{"compound": "orthorhombic Cs2Sb", "space_group": "Pnma", "method": "r2SCAN+rVV10", "conventional cell volume (24 atoms) [Å³]": 1134}
{"compound": "orthorhombic Ga4AlAs5", "space_group": "Imm2", "method": "PBEsol", "cell volume V [Å³]": 460.4, "number of formula units Z": 2}
{"compound": "monoclinic K2BeB2O5", "space_group": "C2", "method": "r2SCAN", "unit-cell volume [Å³]": 267.2, "number of atoms in the cell": 20, "volume per atom [Å³]": 13.36}
{"compound": "tetragonal Ca4P2O", "space_group": "I4/mmm", "method": "r2SCAN", "cell volume V [Å³]": 302.7, "number of formula units Z": 2}
{"compound": "tetragonal Hf4TiBN4", "space_group": "I4/m", "method": "r2SCAN", "cell volume V (Z = 2) [Å³]": 232.0, "volume per atom [Å³]": 11.60}
{"compound": "monoclinic Ag3VO4", "space_group": "C2/c", "method": "HSEsol", "volume of the conventional unit cell [Å³]": 457.0, "number of formula units Z": 4, "volume per atom [Å³]": 14.28}
{"compound": "cubic YScMgIn", "space_group": "F-43m", "method": "r2SCAN", "conventional cell volume [Å³]": 391.4, "number of formula units Z": 4}
{"compound": "rhombohedral ZnBi2Te", "space_group": "R3m", "method": "optB86b-vdW+U", "conventional cell volume (hexagonal axes, 12 atoms) [Å³]": 404.1}